First-principles data

Rh₂Sn₆Ge (P6₃/mmc) / r2SCAN / ΔHf: -0.14 eV per atom
Ag₂ZnHfTe₄ (I-4) / HSE06 / ΔHf: -0.49 eV per atom
YHfAl4 (F-43m) / r2SCAN / DOS at the Fermi level (SOC included): 0.27 per eV per atom / atomisation energy per atom including spin-orbit effects: 4.58 eV per atom
beta-Be(OH)₂, temperature: 300 K / r2SCAN / frequency ω at which the normalized cumulative κL of 100 nm grains reaches 50%: 128 cm^-1 / frequency ω at which the normalized cumulative κL of 100 nm grains reaches 90%: 322 cm^-1
Sr3In4Ge2 (C2/m), (110) surface, 12.9 Å film / PBEsol / workfunction: 3.55 eV
RuIrCu₂Al₂ (Fmm2) / HSE06 / calculated band-gap energy: 0.00 eV
La₃Ni₄Zn₂ (C2/m) / r2SCAN / interband contribution to ε2 at 3 eV: 14 / interband contribution to ε2 at 5 eV: 5.1
LiCrP₂Se₆ (C2) / r2SCAN+rVV10 / E above hull: 0.0 meV per atom / cohesive energy Ec: 3.44 eV per atom / density ρ: 4.34 g/cm³
PtAuTe₄ (P2/m), (100)-oriented surface / r2SCAN+rVV10 / γ_surf: 0.34 J/m²
BaCaAg₂Zn₂ (P-3m1) / r2SCAN / magnitude of CQ(Ca): 0.851 MHz / max. NQR freq. (Ca): 0.182 MHz / main component Vzz of the EFG tensor at Ag: 6.11 ×10²¹ V/m² / Ag-site field-gradient asymmetry parameter: 0.00 / main component Vzz of the EFG tensor at Zn: 4.99 ×10²¹ V/m² / Zn-site field-gradient asymmetry parameter: 0.00
KSr₂O₆I (R-3), -0.75% (11-20) biaxial strain / optB86b-vdW / calculated smallest direct gap: 3.312 eV
BaPd₂Zn₉ (I4₁/amd) / r2SCAN / bulk modulus B: 82 GPa
K₂TlMoCl₈ (P2/m) / r2SCAN+U+rVV10 shifted to the HSE06 gap / static index of refraction (electronic only): 1.87 / optical dielectric constant: 3.50 / refractive index at 589 nm: 1.92 / Δn(λ → ∞): 0.135 / Δn(589 nm): 0.313 / photon energy at which the direct absorption coefficient reaches 1 μm⁻¹: 1.78 eV
BaMg₂Zn₄Al (R-3m) / r2SCAN / unscreened free-carrier plasma energy ħω_p: 5.23 eV / smallest eigenvalue of the unscreened plasma frequency tensor: 2.50 eV / ħω of the lowest plasmon: 10.60 eV / localized surface plasmon resonance quality factor −ε1/ε2 at 633 nm: 0.40 / solar absorptance of an opaque sample: 29 % / light transmittance τv of a 10 nm layer: 17 %
CsRbSeO₃ (P-3m1) / HSE06 / calculated Eg^dir: 5.75 eV / calculated band gap with SOC: 5.56 eV
double perovskite Sr₂LuNbO₆ / r2SCAN / modulus of elasticity in shear: 84.0 GPa / Young's modulus E: 213 GPa / Poisson ratio (ν): 0.27 / density ρ: 6.50 g/cm³ / bulk modulus: 154 GPa / universal anisotropic index: 0.07
YPd₂Bi (Pm-3m) / r2SCAN / total-energy difference E − E(ordered Fm-3m): 115.6 meV per atom
RbNaSiS3 (P-1) / r2SCAN+rVV10 shifted to the HSE06 gap / refractive index n at 12° from [100] (λ = 589 nm): 1.92 / refractive index at 589 nm in a direction 26° from the b axis: 2.01 / refractive index (589 nm, 30° from c): 2.03
NbFe2Pt9 (P4/mmm) / r2SCAN / logarithmic volume derivative of the magnetic moment: 0.27 / bulk modulus: 253 GPa
Na₂ReH₉ (Pnma) / r2SCAN / 5d orbital population per Re atom (occupied states): 6.1 / barycentre of the filled part of the Re 5d band referenced to the valence band edge Ev: -1.35 eV / 1s orbital population per H atom (occupied states): 1.2 / barycentre of the filled part of the H 1s band referenced to the valence band edge Ev: -1.42 eV
PbYPuO₆ (P-31c) / r2SCAN+U / magnetic moment: 0.00 μB/atom
CSi₉ (R3m) / HSE06 / average DOS within approximately ±0.2 eV of the Fermi level: 0.017 states/eV per atom
BaRhIrP₂ (I-4m2) / r2SCAN / calculated band gap with SOC: 0.00 eV
KNi4Sc16Ge4Te16 (P-6m2) / r2SCAN+rVV10 / calculated band-gap energy: 0.00 eV
La₂RuIrP₂O₂ (P-4m2) / r2SCAN / unscreened free-carrier plasma energy ħω_p: 2.79 eV / smallest eigenvalue of the unscreened plasma frequency tensor: 0.28 eV / ħω of the lowest plasmon: 0.85 eV / above-plasmon transparency window width: 0.16 eV / solar absorptance of an opaque sample: 63 % / light transmittance τv of a 10 nm layer: 34 %
TaW₅ (Cmmm) / r2SCAN (remark: without LO-TO splitting) / highest Γ-point phonon frequency: 222 cm^-1
Lu3Ni2Ga4 (P-6), (11-20) surface, no spin / r2SCAN / γ_surf: 1.52 J/m²
AgZnVO₄ (I-4), -0.8% (100) biaxial strain / HSE06 / lowest q = 0 optical phonon frequency ν_opt (minus sign if imaginary): 62.24 cm^-1
Ba2ScUS6 (P21/c) / r2SCAN+rVV10 / 3p orbital population per S atom (occupied states): 4.8 / barycentre of the filled part of the S 3p band referenced to the valence band edge Ev: -1.98 eV
Mg₃BN₃ (P4/mmm), +3.6% [110]/[001] shear strain / r2SCAN / lowest q = 0 optical phonon frequency ν_opt (minus sign if imaginary): 155.3 cm^-1 / mean κ_lat (T = 300 K): 16.36 W m-1 K-1 / lattice contribution to the thermal conductivity normal to the c axis at room temperature: 18.31 W m-1 K-1 / lattice thermal conductivity κL along c at room temperature: 12.46 W m-1 K-1 / isotropic average of the lattice thermal conductivity tensor at room temperature in the absence of isotopic disorder: 16.88 W m-1 K-1
HfNbPd (P4/nmm) / rSCAN / average DOS within approximately ±0.4 eV of the Fermi level: 0.736 states/eV per atom
UTiNb₂O₁₀ (Fddd) / r2SCAN / rms displacement of Nb along the a axis at 298 K: 0.061 angstrom / Nb rms displacement from equilibrium along b, ⟨u_b²⟩^(1/2), at 298 K: 0.062 angstrom / root-mean-square displacement of niobium along the c axis at 298 K: 0.087 angstrom / rms displacement of O along the a axis at 298 K: 0.100 angstrom / O rms displacement from equilibrium along b, ⟨u_b²⟩^(1/2), at 298 K: 0.102 angstrom / root-mean-square displacement of oxygen along the c axis at 298 K: 0.120 angstrom